First-principles data

According to GGA-PBEsol, AlLa₃Li₃Mg₂Y₃ in Imm2 has an elastic Debye temperature of 247.4 K.
According to HSE, AgNb₃Ta₂ in Cmmm has an elastic Debye temperature of 276.6 K.
According to GGA-PBEsol, Hg₅Ir₂ in C2/m has an elastic Debye temperature of 151.9 K.
At the GGA-PBEsol level, AlGa₂N₄Sc in I4̄ shows an elastic Debye temperature of 580.3 K.
At the r²SCAN level, marcasite FeS2 in Pnnm (at 2 GPa) shows an elastic Debye temperature of 732.6 K. Experiment gives FeS2 (phase not stated) at ambient pressure a Debye temperature of 645 K (22 to 57 K, calorimetric, mean value fitted over temperature range).
At the SevenNet-0 (machine-learned potential) level, GaIn₂N₃ in Pm shows an elastic Debye temperature of 405.4 K.
At the HISS level, ordered Be₂Zr₀.₅Ti₀.₅ in Immm shows an elastic Debye temperature of 768.6 K.
According to HISS+SOC, AlNbTiW in P4mm has an elastic Debye temperature of 405.0 K.
According to GGA-PBEsol, CsSe₂Y in P3̄m1 has an elastic Debye temperature of 215.4 K.
According to GGA-PBEsol, AgLi₅O₈Sb₂ in P4̄ has an elastic Debye temperature of 270.9 K.
According to PET-OMAD-S (machine-learned potential), Br₂I₄K₂Nb in C2/m has an elastic Debye temperature of 112.8 K.
At the MACE-MPA-0 (machine-learned potential) level, Al₆CoCu₅ in C2/m (remark: doubtful: it relaxed to a cell whose proportions differ from the given one's by over 8%) shows an elastic Debye temperature of 359.6 K.
According to GGA-PBEsol, O₆PtSrW in P312 has an elastic Debye temperature of 316.4 K.
At the HSE level, Sr4MnPdO6 in C2/m (remark: doubtful) shows an elastic Debye temperature of 420.9 K.
At the HSE level, ordered Ta₁.₅Nb₁.₅Pt in Pmm2 shows an elastic Debye temperature of 345.4 K.
According to GGA-PBEsol, Ag₆CdMg₅ in Immm has an elastic Debye temperature of 283.2 K.